Computed values

At the SCAN level, NbMo3CN in Imm2 shows a density of states N(E) averaged over approximately EF ± 0.2 eV of 0.384 states/eV per atom.
According to vdW-DF-cx, InGa3BBi5 in R3m has a density of states N(E) averaged over approximately EF ± 0.2 eV of 0.151 states/eV per atom.
According to BEEF-vdW, MgCu4P2 in R-3m (uniaxial strain ε = +2% along [11-20]) has a density of states N(E) averaged over approximately EF ± 0.2 eV of 0.137 states/eV per atom.
At the r2SCAN level, NiAl2 in Cmmm shows a density of states N(E) averaged over approximately EF ± 0.2 eV of 0.369 states/eV per atom.
At the r2SCAN+rVV10 level, the (101) surface of Nb5VW4 in P4/mmm (6.3 Å film) shows a density of states N(E) averaged over approximately EF ± 0.2 eV of 1.088 states/eV per atom.
According to PBEsol, Hg4SnS5 in R-3m (using the Pb4SnS5 cell parameters) has a density of states N(E) averaged over approximately EF ± 0.2 eV of 0.302 states/eV per atom.
At the SOGGA level, ZrRhPdAu in Pmmm shows a density of states N(E) averaged over approximately EF ± 0.2 eV of 0.173 states/eV per atom, an average band velocity magnitude at EF of 3.872 10⁵ m/s, a Voigt–Reuss–Hill shear modulus of 101.9 GPa, an isotropic Young's modulus in the Voigt–Reuss–Hill (VRH) scheme of 263.7 GPa, a ν (Hill average) of 0.294 and a polycrystalline longitudinal sound velocity of 5.162 km/s.
At the r2SCAN level, Zn2GaAl in C2/m (at 8 GPa) shows a density of states N(E) averaged over approximately EF ± 0.2 eV of 0.271 states/eV per atom and an average band velocity magnitude at EF of 14.48 10⁵ m/s.
According to r2SCAN, the LaPdAg2In4 (10-10) surface in R-3m (5.4 Å thick) has a density of states N(E) averaged over approximately EF ± 0.2 eV of 0.515 states/eV per atom.
At the LDA level, PtCuGaIn in F-43m shows a density of states N(E) averaged over approximately EF ± 0.2 eV of 0.252 states/eV per atom and an average band velocity magnitude at EF of 10.37 10⁵ m/s.
According to r2SCAN, a thin film exposing the (110) face of RuPdGa2 (approximately 9 Å thick, with In on the outermost Ga sites) has a density of states N(E) averaged over approximately EF ± 0.2 eV of 0.509 states/eV per atom.
According to r2SCAN, the TaMn2B4 (010) surface in Immm (7.8 Å thick) has a density of states N(E) averaged over approximately EF ± 0.2 eV of 0.361 states/eV per atom, a DOS spin polarization near EF of -12.79 % and a largest local spin magnetic moment μ_spin of 3.107 Bohr magnetons.
According to HSE06, the Mg3ScNi4 (110) surface in P4/mmm (8.7 Å thick) has a density of states N(E) averaged over approximately EF ± 0.2 eV of 0.300 states/eV per atom.
At the LDA level, TiNbC2 in P-6m2 shows a density of states N(E) averaged over approximately EF ± 0.2 eV of 0.289 states/eV per atom and an average band velocity magnitude at EF of 5.846 10⁵ m/s.
According to optB88-vdW, Y2Si3Al3 in Pmmm (using the Y2Ga3Al3 cell parameters) has a density of states N(E) averaged over approximately EF ± 0.2 eV of 0.458 states/eV per atom.
At the LDA level, Rb2MoF6 in P-3m1 (using the Cs2MoF6 cell parameters) shows a density of states N(E) averaged over approximately EF ± 0.2 eV of 0.872 states/eV per atom, a DOS spin polarization near EF of 100 % and a largest local spin magnetic moment μ_spin of 1.596 Bohr magnetons.
According to r2SCAN, the SrCaAg (110) surface in C2/m (16.1 Å thick) has a density of states N(E) averaged over approximately EF ± 0.2 eV of 0.709 states/eV per atom.
At the PBEsol level, Ir7Rh in Fm-3m shows a density of states N(E) averaged over approximately EF ± 0.2 eV of 0.952 states/eV per atom, a Voigt–Reuss–Hill shear modulus of 237.0 GPa, an isotropic Young's modulus in the Voigt–Reuss–Hill (VRH) scheme of 587.9 GPa, an elastic constant C11 of 630.2 GPa, an elastic constant C12 of 250.5 GPa and an elastic constant C44 of 274.9 GPa.
According to optB88-vdW, BaPd2Ge in R-3m has a density of states N(E) averaged over approximately EF ± 0.2 eV of 0.603 states/eV per atom and an average band velocity magnitude at EF of 5.590 10⁵ m/s.
At the HSE06 level, MgTi4SnC2 in P-6m2 shows a density of states N(E) averaged over approximately EF ± 0.2 eV of 0.305 states/eV per atom.
At the r2SCAN+D3(BJ) level, ZrTiAg in I4mm (ε = +2% along [100], all other strain components zero) shows a density of states N(E) averaged over approximately EF ± 0.2 eV of 0.576 states/eV per atom, an average band velocity magnitude at EF of 3.584 10⁵ m/s, a strain-induced change in total energy of 3.959 meV/atom and a uniaxial stress (tension positive) of 3.384 GPa.
According to BLYP, Y2O in P-3m1 has a density of states N(E) averaged over approximately EF ± 0.2 eV of 1.195 states/eV per atom and an average band velocity magnitude at EF of 2.561 10⁵ m/s.
According to BEEF-vdW, Nb5Cu3 in P4/mmm has a density of states N(E) averaged over approximately EF ± 0.2 eV of 0.894 states/eV per atom.
At the HSE06 level, GdNi4In in F-43m (using the UNi4In cell parameters) (remark: doubtful) shows a density of states N(E) averaged over approximately EF ± 0.2 eV of 0.468 states/eV per atom, a DOS spin polarization near EF of 8.95 % and a largest local spin magnetic moment μ_spin of 7.116 Bohr magnetons.
According to HSE06, Mg3Pd2In in P4/mmm has a density of states N(E) averaged over approximately EF ± 0.2 eV of 0.291 states/eV per atom.
According to PBEsol, IrWO5 in I4mm (remark: doubtful) has a density of states N(E) averaged over approximately EF ± 0.2 eV of 0.468 states/eV per atom and a largest local spin magnetic moment μ_spin of 0.909 Bohr magnetons.
According to r2SCAN, MnSnAl in P4_2/mmc (using the MnGaAl cell parameters) has a density of states N(E) averaged over approximately EF ± 0.2 eV of 0.444 states/eV per atom, a DOS spin polarization near EF of -9.16 % and a largest local spin magnetic moment μ_spin of 2.135 Bohr magnetons.
According to PBEsol, Rb2Cd2PAs in P3m1 (on the lattice of Rb2Ge2PAs) has a density of states N(E) averaged over approximately EF ± 0.2 eV of 0.751 states/eV per atom, an elastic constant C11 of 4.15 GPa, an elastic constant C12 of 16.53 GPa, an elastic constant C13 of 45.92 GPa, an elastic constant C33 of 36.93 GPa and an elastic constant C44 of 1.34 GPa.
According to LDA, PdFeTe2 in P-3m1 has a density of states N(E) averaged over approximately EF ± 0.2 eV of 1.348 states/eV per atom, an average band velocity magnitude at EF of 2.604 10⁵ m/s, a DOS spin polarization near EF of -56.14 % and a largest local spin magnetic moment μ_spin of 2.552 Bohr magnetons.
According to LDA, HfPdZn2 in F-43m has a density of states N(E) averaged over approximately EF ± 0.2 eV of 0.386 states/eV per atom, an average band velocity magnitude at EF of 4.795 10⁵ m/s, a Voigt–Reuss–Hill shear modulus of 27.09 GPa, an isotropic Young's modulus in the Voigt–Reuss–Hill (VRH) scheme of 76.85 GPa, an elastic constant C11 of 166.2 GPa and an elastic constant C12 of 152.4 GPa.
At the WC level, Ta4Rh5In in P4/mmm shows a density of states N(E) averaged over approximately EF ± 0.2 eV of 0.730 states/eV per atom.
According to rev-vdW-DF2, Hf2Zr2CN3 in Pmmm has a density of states N(E) averaged over approximately EF ± 0.2 eV of 0.301 states/eV per atom.